Formula  Symmetry  Theory  Result
C28H34N4O2  P-1  r2SCAN+rVV10  2p orbital population per N atom (occupied states) 3.5; occupied N 2p band centre relative to the VBM -5.84 eV
K2MnS3  Cmcm  r2SCAN+rVV10  3p orbital population per K atom (occupied states) 6.0; E_F-referenced center of mass of the occupied K 3p partial DOS -13.79 eV; 3d orbital population per Mn atom (occupied states) 5.3; E_F-referenced center of mass of the occupied Mn 3d partial DOS -3.24 eV; 3p orbital population per S atom (occupied states) 4.9; E_F-referenced center of mass of the occupied S 3p partial DOS -2.53 eV
NaRa4Bi3O12  Im-3m  r2SCAN  6s orbital population per Bi atom (occupied states) 1.0; occupied Bi 6s band centre relative to the VBM -8.36 eV; 6p orbital population per Bi atom (occupied states) 1.1; occupied Bi 6p band centre relative to the VBM -3.58 eV; 2p orbital population per O atom (occupied states) 5.1; occupied O 2p band centre relative to the VBM -1.35 eV
C10H10Cl2CuN2  P21/c  r2SCAN+rVV10  2p orbital population per C atom (occupied states) 2.9; occupied C 2p band centre relative to the VBM -5.47 eV; 3p orbital population per Cl atom (occupied states) 5.6; occupied Cl 3p band centre relative to the VBM -1.81 eV
BaPtSi3  I4mm  r2SCAN  5p orbital population per Ba atom (occupied states) 5.9; E_F-referenced center of mass of the occupied Ba 5p partial DOS -13.05 eV; 5d orbital population per Pt atom (occupied states) 9.0; E_F-referenced center of mass of the occupied Pt 5d partial DOS -4.14 eV; 3p orbital population per Si atom (occupied states) 2.9; E_F-referenced center of mass of the occupied Si 3p partial DOS -3.61 eV
KAg3Po2  C2/m  r2SCAN+rVV10  3p orbital population per K atom (occupied states) 6.0; E_F-referenced center of mass of the occupied K 3p partial DOS -14.88 eV; 4d orbital population per Ag atom (occupied states) 9.9; E_F-referenced center of mass of the occupied Ag 4d partial DOS -4.50 eV; 6p orbital population per Po atom (occupied states) 4.8; E_F-referenced center of mass of the occupied Po 6p partial DOS -2.54 eV
Sc2NiAl  P4/mmm  r2SCAN  3d orbital population per Sc atom (occupied states) 1.9; E_F-referenced center of mass of the occupied Sc 3d partial DOS -2.02 eV; 3d orbital population per Ni atom (occupied states) 8.9; E_F-referenced center of mass of the occupied Ni 3d partial DOS -2.13 eV; 3p orbital population per Al atom (occupied states) 2.5; E_F-referenced center of mass of the occupied Al 3p partial DOS -2.50 eV
Sc4Ag3Ga2  C2/m  r2SCAN  3d orbital population per Sc atom (occupied states) 1.8; E_F-referenced center of mass of the occupied Sc 3d partial DOS -1.74 eV; 4d orbital population per Ag atom (occupied states) 9.7; E_F-referenced center of mass of the occupied Ag 4d partial DOS -5.29 eV; 4s orbital population per Ga atom (occupied states) 1.3; E_F-referenced center of mass of the occupied Ga 4s partial DOS -6.52 eV
NpS (neptunium monosulfide)  Fm-3m  r2SCAN  6d orbital population per Np atom (occupied states) 2.3; 5f orbital population per Np atom (occupied states) 4.2; E_F-referenced center of mass of the occupied Np 5f partial DOS -1.22 eV; 3p orbital population per S atom (occupied states) 4.3; E_F-referenced center of mass of the occupied S 3p partial DOS -5.05 eV
Rb2CdSiO4  C2221  r2SCAN  2p orbital population per O atom (occupied states) 5.3; occupied O 2p band centre relative to the VBM -2.01 eV
Sc4PdSnO  Cmcm  r2SCAN  5p orbital population per Sn atom (occupied states) 3.5; E_F-referenced center of mass of the occupied Sn 5p partial DOS -2.37 eV; 2p orbital population per O atom (occupied states) 4.9; E_F-referenced center of mass of the occupied O 2p partial DOS -6.45 eV
Li4La3Ge4  Immm  r2SCAN  5d orbital population per La atom (occupied states) 2.1; E_F-referenced center of mass of the occupied La 5d partial DOS -1.68 eV; 4f orbital population per La atom (occupied states) 0.1; E_F-referenced center of mass of the occupied La 4f partial DOS -0.95 eV; 4s orbital population per Ge atom (occupied states) 1.4; E_F-referenced center of mass of the occupied Ge 4s partial DOS -7.56 eV
TiW  Cmmm  r2SCAN  3d orbital population per Ti atom (occupied states) 2.9; E_F-referenced center of mass of the occupied Ti 3d partial DOS -1.34 eV; 5d orbital population per W atom (occupied states) 5.1; E_F-referenced center of mass of the occupied W 5d partial DOS -2.01 eV
ZrIr  Cmcm  r2SCAN  4d orbital population per Zr atom (occupied states) 3.0; E_F-referenced center of mass of the occupied Zr 4d partial DOS -2.78 eV; 5d orbital population per Ir atom (occupied states) 8.0; E_F-referenced center of mass of the occupied Ir 5d partial DOS -2.99 eV
La3YAg2  Pmc21  r2SCAN  5d orbital population per La atom (occupied states) 2.4; E_F-referenced center of mass of the occupied La 5d partial DOS -1.22 eV; 4f orbital population per La atom (occupied states) 0.1; E_F-referenced center of mass of the occupied La 4f partial DOS -1.12 eV; 4d orbital population per Y atom (occupied states) 1.9; E_F-referenced center of mass of the occupied Y 4d partial DOS -1.06 eV
Ti2Mn2CoIrSi2  P-4m2  r2SCAN  3d orbital population per Ti atom (occupied states) 3.0; occupied Ti 3d band centre relative to the VBM -2.86 eV; 3d orbital population per Mn atom (occupied states) 6.2; occupied Mn 3d band centre relative to the VBM -1.53 eV; 3d orbital population per Co atom (occupied states) 8.0; occupied Co 3d band centre relative to the VBM -2.57 eV
VCr3Ir4  I4/mmm  r2SCAN  3d orbital population per V atom (occupied states) 3.8; E_F-referenced center of mass of the occupied V 3d partial DOS -2.47 eV; 3d orbital population per Cr atom (occupied states) 5.0; E_F-referenced center of mass of the occupied Cr 3d partial DOS -2.08 eV; 5d orbital population per Ir atom (occupied states) 7.9; E_F-referenced center of mass of the occupied Ir 5d partial DOS -3.33 eV
ScNi2RuC  P4/mmm  r2SCAN  2p orbital population per C atom (occupied states) 3.4; E_F-referenced center of mass of the occupied C 2p partial DOS -5.97 eV
ScCuAuZn  F-43m  r2SCAN  3d orbital population per Sc atom (occupied states) 2.1; E_F-referenced center of mass of the occupied Sc 3d partial DOS -2.40 eV; 3d orbital population per Cu atom (occupied states) 9.8; E_F-referenced center of mass of the occupied Cu 3d partial DOS -3.07 eV; 5d orbital population per Au atom (occupied states) 9.6; E_F-referenced center of mass of the occupied Au 5d partial DOS -5.34 eV
C11H14BrNO2  P-1  r2SCAN+rVV10  2p orbital population per N atom (occupied states) 3.8; occupied N 2p band centre relative to the VBM -4.95 eV; 4p orbital population per Br atom (occupied states) 5.0; occupied Br 4p band centre relative to the VBM -2.03 eV
BaCaMgGa  F-43m  r2SCAN  5p orbital population per Ba atom (occupied states) 6.0; E_F-referenced center of mass of the occupied Ba 5p partial DOS -13.63 eV; 4s orbital population per Ga atom (occupied states) 1.7; E_F-referenced center of mass of the occupied Ga 4s partial DOS -5.49 eV; 4p orbital population per Ga atom (occupied states) 3.4; E_F-referenced center of mass of the occupied Ga 4p partial DOS -0.97 eV
EuTc(PO4)2  C2/m  r2SCAN  5d orbital population per Eu atom (occupied states) 0.8; E_F-referenced center of mass of the occupied Eu 5d partial DOS -6.05 eV; 4f orbital population per Eu atom (occupied states) 6.7; E_F-referenced center of mass of the occupied Eu 4f partial DOS -0.43 eV; 4d orbital population per Tc atom (occupied states) 4.9; E_F-referenced center of mass of the occupied Tc 4d partial DOS -4.38 eV
Hf2ZrGe  Cmcm  r2SCAN  4p orbital population per Ge atom (occupied states) 3.1; E_F-referenced center of mass of the occupied Ge 4p partial DOS -2.85 eV
Pr3CBr5  P-1  r2SCAN+rVV10  5d orbital population per Pr atom (occupied states) 1.9; occupied Pr 5d band centre relative to the VBM -3.76 eV; 2p orbital population per C atom (occupied states) 3.1; occupied C 2p band centre relative to the VBM -4.17 eV; 4p orbital population per Br atom (occupied states) 5.3; occupied Br 4p band centre relative to the VBM -4.94 eV
CaCo2AsN  Cmcm  r2SCAN  2p orbital population per N atom (occupied states) 4.4; E_F-referenced center of mass of the occupied N 2p partial DOS -4.68 eV
Na3ScCr2S6  C2/m  r2SCAN  3d orbital population per Sc atom (occupied states) 1.6; 3d orbital population per Cr atom (occupied states) 4.6; occupied Cr 3d band centre relative to the VBM -1.87 eV; 3p orbital population per S atom (occupied states) 4.9; occupied S 3p band centre relative to the VBM -2.35 eV
LiN3O4·2H2O  C2/c  r2SCAN+rVV10  2p orbital population per N atom (occupied states) 2.2; occupied N 2p band centre relative to the VBM -4.84 eV; 1s orbital population per H atom (occupied states) 0.4; occupied H 1s band centre relative to the VBM -5.79 eV; 2p orbital population per O atom (occupied states) 4.6; occupied O 2p band centre relative to the VBM -2.59 eV
Ba2Pd6PtSi  C2/m  r2SCAN  3p orbital population per Si atom (occupied states) 2.7; E_F-referenced center of mass of the occupied Si 3p partial DOS -3.65 eV
SrPb2CrCl8  P2/m  r2SCAN+U+rVV10  6s orbital population per Pb atom (occupied states) 2.0; occupied Pb 6s band centre relative to the VBM -7.30 eV; 6p orbital population per Pb atom (occupied states) 1.2; 3d orbital population per Cr atom (occupied states) 4.5; occupied Cr 3d band centre relative to the VBM -1.96 eV; 3p orbital population per Cl atom (occupied states) 5.6
CsGa3S5  P21/c  r2SCAN+rVV10  5p orbital population per Cs atom (occupied states) 6.0; occupied Cs 5p band centre relative to the VBM -7.15 eV; 4s orbital population per Ga atom (occupied states) 0.9; occupied Ga 4s band centre relative to the VBM -7.26 eV; 4p orbital population per Ga atom (occupied states) 1.7; 3p orbital population per S atom (occupied states) 4.7
Tl2AcReO6  C2/m  r2SCAN  5f orbital population per Ac atom (occupied states) 0.5; occupied Ac 5f band centre relative to the VBM -2.75 eV; 5d orbital population per Re atom (occupied states) 3.8; occupied Re 5d band centre relative to the VBM -5.18 eV; 2p orbital population per O atom (occupied states) 4.7; occupied O 2p band centre relative to the VBM -2.51 eV
BaMnRuAs2  I-4m2  r2SCAN  5p orbital population per Ba atom (occupied states) 6.0; E_F-referenced center of mass of the occupied Ba 5p partial DOS -14.15 eV; 3d orbital population per Mn atom (occupied states) 5.7; E_F-referenced center of mass of the occupied Mn 3d partial DOS -3.08 eV; 4d orbital population per Ru atom (occupied states) 7.5; E_F-referenced center of mass of the occupied Ru 4d partial DOS -2.69 eV